DFT results

Compound, Space group, System, Theory, Remark, Result
"melt-quenched amorphous Sn–Ge–Se (13 at.% Sn, 34 at.% Ge and 53 at.% Se)", -, -, r2SCAN, a learned potential made the glass, static dielectric constant 24.243
cubic HoNiBi, #216, -, r2SCAN, -, elastic stiffness C11 188 GPa; elastic stiffness C12 43.2 GPa; elastic stiffness C44 48.7 GPa
Y2MgPt3Ge4, P-4m2, -, r2SCAN, -, reflectivity (450 nm) 45 %; reflectivity (550 nm) 46 %; reflectivity (633 nm) 45 %; reflectivity (650 nm) 46 %
trigonal Zr4As3P, #164, -, r2SCAN, -, imaginary dielectric function ε_2 (interband only) at 0.5 eV 48; imaginary dielectric function ε_2 (interband only) at 0.75 eV 40; imaginary dielectric function ε_2 (interband only) at 1 eV 34; imaginary dielectric function ε_2 (interband only) at 1.25 eV 29; imaginary dielectric function ε_2 (interband only) at 1.5 eV 24; imaginary dielectric function ε_2 (interband only) at 2 eV 18
hexagonal La2O3, P-3m1, carriers: electrons, "PBEsol, with HSE06's band energies", -, "electron mobility along the highest-mobility axis (full matrix elements) 15 cm2/V·s; electron mobility perpendicular to the c axis in a tetragonal, trigonal or hexagonal crystal 13 cm2/V·s; electron mobility μ_n parallel to c (tetragonal, trigonal or hexagonal symmetry) 15 cm2/V·s; electron weighted mobility μ_w (mobility × DOS mass^(3/2)) 37 cm2/V·s; electron transport lifetime τ_tr 10 fs; thermopower magnitude at an electron density of 10¹⁸ cm⁻³ from the same model 530 uV/K"
tetragonal Zr4InSn, #124, -, r2SCAN, -, "ε_1 at 633 nm 3.4; optical dielectric constant (imaginary part, 633 nm) 19"
orthorhombic Y2RuIrIn, #44, -, r2SCAN, -, intraband plasma frequency 3.24 eV; √⟨v_F²⟩ 4.13 ×10⁵ m/s; figure of merit ρ_0λ 20.9 ×10⁻¹⁶ Ω m²; minimum plasma energy ħω_p 3.16 eV; Drude plasma energy (maximum over directions) 3.30 eV; figure of merit ρλ along the optimal transport axis 19.7 ×10⁻¹⁶ Ω m²
tetragonal Nd2Bi, #139, -, r²SCAN+rVV10, -, wavelength of the reflectance dip 650 nm; minimum reflectance of the dip 39 %
NbWSn2Te8, Pmm2, -, r²SCAN+rVV10, -, mean atomic volume 29.2 Å^3/atom
TlRhF6, R-3, -, HSE06, -, lowest q = 0 optical phonon frequency ν_opt (minus sign if imaginary) 122.2 cm-1
rhombohedral CaGe3Se4, #160, -, "r²SCAN, on the structure from HSEsol, of the electrons alone, at long wavelengths", -, n (r²SCAN) 4.102; Δn (r2SCAN) 0.305
MgNi2Pd8, P-1, -, r2SCAN, -, intraband plasma frequency 3.99 eV; √⟨v_F²⟩ 3.62 ×10⁵ m/s; figure of merit ρ_0λ 14.1 ×10⁻¹⁶ Ω m²; minimum plasma energy ħω_p 3.90 eV; Drude plasma energy (maximum over directions) 4.07 eV; figure of merit ρλ along the optimal transport axis 13.4 ×10⁻¹⁶ Ω m²
monoclinic RbTl3Pa2Se6, #12, -, r²SCAN+rVV10, -, convex hull distance ΔE_hull 55 meV per atom; cohesive energy (E_coh) 4.32 eV per atom; mass density 7.13 g/cc; formation enthalpy with spin-orbit coupling -1.127 eV per atom
orthorhombic Y2Os3Si5, #58, "neutral Y vacancy (V_Y), in the yttrium-rich limit", r2SCAN, -, formation energy E_f 4.16 eV
tetragonal LaRuCoB2, #119, "neutral La vacancy (V_La), periodic cell with 25 atoms", HSE06, -, DOS near E_F (about ±0.4 eV) 0.330 states/eV per atom
CsBr2, I4/mmm, -, r²SCAN+rVV10, -, occupation n_5p per Cs atom 6.0; VBM-referenced center of mass of the occupied Cs 5p partial DOS -6.77 eV; occupation n_4p per Br atom 5.4; VBM-referenced center of mass of the occupied Br 4p partial DOS -1.37 eV